Simulation summary

TiTa2V2B6 (space group Cmmm, No. 65) was studied in r²SCAN, where its number of electrons in occupied 3d states per Ti atom equals 2.9, its EF-referenced center of mass of the occupied Ti 3d partial DOS equals -3.33 eV, its number of electrons in occupied 5d states per Ta atom equals 4.0, its EF-referenced center of mass of the occupied Ta 5d partial DOS equals -3.54 eV, its number of electrons in occupied 3d states per V atom equals 3.9 and its EF-referenced center of mass of the occupied V 3d partial DOS equals -2.42 eV. La3YAl4 (space group P4/mmm, No. 123) was studied in r²SCAN, where its R(450 nm) equals 64 %, its R(550 nm) equals 58 %, its R(633 nm) equals 63 % and its R(650 nm) equals 64 %. NbFeAs (space group F-43m) was studied in r²SCAN, where its energy separation between the two highest valence bands equals 0.00 eV. Within r²SCAN, a wurtzite beryllium oxide(11-20) slab (terminated by BeO over BeO, from the bulk band edges) is found to have a surface ionization potential (IP) of 7.7 eV. Within r²SCAN, LaMg3Pt2 (space group Immm, No. 71) is found to have a R(450 nm) of 48 %, a R(550 nm) of 57 %, a R(633 nm) of 62 % and a R(650 nm) of 64 %. RbMnSb (space group P4/nmm) was studied in r2SCAN+rVV10, where its E_above_hull equals 0.0 meV atom⁻¹, its atomisation energy per atom equals 2.89 eV/atom, its volumetric mass density equals 4.68 g/cm^3 and its DFT+SOC formation energy equals -0.522 eV/atom. Within r²SCAN, Y2AuAl8 (space group P4/mmm, No. 123) is found to have a calculated energy gap of 0.0 eV. monolayer WSi2N4 on NiAl(110) was studied in r2SCAN+rVV10 with HSE06 band edges (remark: this method failed a lab check: a barrier's change between two contacts, against spectra), where its electron Schottky barrier equals 1.643 eV and its hole Schottky barrier equals 1.051 eV.